At the r²SCAN+U level, rhombohedral perovskite CrLaO3 shows an average linear CTE at 100 K of 3.7 ×10⁻⁶ K⁻¹, an average linear CTE at 200 K of 6.3 ×10⁻⁶ K⁻¹, an average linear CTE at 300 K of 7.7 ×10⁻⁶ K⁻¹, an average linear CTE at 400 K of 8.4 ×10⁻⁶ K⁻¹, an average linear CTE at 500 K of 8.9 ×10⁻⁶ K⁻¹ and an average linear CTE at 700 K of 9.3 ×10⁻⁶ K⁻¹. In the lab, it shows a linear thermal expansion coefficient of 9.5 10⁻⁶/K (rhombohedral, ceramic, above the 240-290 C phase transition). According to r²SCAN+rVV10, WSeS [P-6m2] has an average linear CTE at 1000 K of 7.8 ×10⁻⁶ K⁻¹ and an average linear CTE at 1300 K of 7.8 ×10⁻⁶ K⁻¹.